Computed values

Q: What does DFT-r2SCAN give for a (010)-oriented RaTi2O5 surface (Pnma, no. 62)?
A: The surface energy σ is 0.8 J/m^2.

Task: estimate the DFT-r2SCAN result for a (001)-oriented Mg3Hf5O13 surface (P1, no. 1).
Answer: surface energy σ 1.5 J/m^2

Q: What does DFT-r2SCAN give for a (110)-oriented Zr4NbTe4 surface (I4/m, no. 87) (terminated by Te over Zr)?
A: The surface energy σ is 0.4 J/m^2.

Q: What does r²SCAN+rVV10 give for a (20-21)-oriented SrIn2As2 surface (P6_3/mmc, no. 194)?
A: The surface energy σ is 0.8 J/m^2.

Q: What does DFT (LDA) give for a (100)-oriented Rb2SiH5F surface (I4mm, no. 107) (5.7 Å thick film) (remark: doubtful: it includes the strain energy of another functional's geometry)?
A: The surface energy σ is 0.2 J/m^2.

Q: What does r²SCAN+rVV10 give for a (0001)-oriented MgZn2Cl6 surface (P-31m, no. 162)?
A: The surface energy σ is 0.1 J/m^2.

Task: estimate the DFT-r2SCAN result for a (001)-oriented SrCdGe surface (Pnma, no. 62) (terminated by Sr over Ge).
Answer: surface energy σ 0.8 J/m^2

Q: What does DFT-PBEsol give for a (11-20)-oriented CaRh2Zn3 surface (P6/mmm, no. 191)?
A: The surface energy σ is 1.4 J/m^2.

Q: What does DFT-r2SCAN give for the (001) surface of LiZrSe2 (I41/amd)?
A: The surface energy σ is 0.4 J/m^2.

Q: What does DFT-r2SCAN give for a (111)-oriented chalcopyrite CuGaSe2 surface (remark: may be polar)?
A: The surface energy σ is 0.6 J/m^2.

Q: What does DFT-r2SCAN give for a (100)-oriented Sc4Pt2In5 surface (P2/m, no. 10)?
A: The surface energy σ is 1.1 J/m^2.

Task: estimate the DFT-PBEsol result for a (10-11)-oriented Sc2Nb2SnC3 surface (P6_3/mmc, no. 194).
Answer: surface energy σ 1.9 J/m^2

Q: What does DFT-PBEsol give for the (0001) surface of MgVMo3N6 (P-6c2)?
A: The surface energy σ is 2.1 J/m^2.

Task: estimate the r²SCAN+rVV10 result for a (102)-oriented LiLaBi2 surface (P4/nmm, no. 129) (terminated by LiLaBi over Bi).
Answer: surface energy σ 0.8 J/m^2

Task: estimate the r²SCAN+rVV10 result for a (001)-oriented Ba2SiTe4 surface (P2_1/m, no. 11) (terminated by Ba over Te).
Answer: surface energy σ 0.4 J/m^2

Q: What does r²SCAN+rVV10 give for a (0001)-oriented CdIn4As4Te surface (P-3m1, no. 164)?
A: The surface energy σ is 0.3 J/m^2.

Q: What does r²SCAN+rVV10 give for a (120)-oriented orthorhombic ZnSiN2 surface (Pna2_1, no. 33)?
A: The surface energy σ is 2.5 J/m^2.

Task: estimate the HSE12+SOC result for a (100)-oriented BaCuSi surface (P4/nmm, no. 129) (8.3 Å thick film) (remark: doubtful: it includes the strain energy of another functional's geometry).
Answer: surface energy σ 0.7 J/m^2

Q: What does DFT-r2SCAN give for a (101)-oriented Ba2YGaO5 surface (P2_1/c, no. 14)?
A: The surface energy σ is 1.2 J/m^2.

Task: estimate the HSE12s result for a (100)-oriented Ru4Ir4Ni surface (I4/mmm, no. 139) (8.0 Å thick film) (remark: doubtful: it includes the strain energy of another functional's geometry).
Answer: surface energy σ 3.4 J/m^2

Q: What does DFT-r2SCAN give for a (001)-oriented Dy4B4O11F2 surface (C2/c, no. 15) (terminated by B over O and O)?
A: The surface energy σ is 0.9 J/m^2.

Task: estimate the DFT-HSE06 result for a (110)-oriented AgAuPdSn surface (F-43m, no. 216) (13.8 Å thick film) (remark: doubtful: it includes the strain energy of another functional's geometry).
Answer: surface energy σ 0.7 J/m^2

Task: estimate the DFT-r2SCAN result for the (116) surface of Be4Si3P2Se3 (P-4m2).
Answer: surface energy σ 0.9 J/m^2

Task: estimate the r²SCAN+rVV10 result for a (101)-oriented BiIn3Te2 surface (I4/mmm, no. 139) (terminated by half a layer of Bi over In).
Answer: surface energy σ 0.5 J/m^2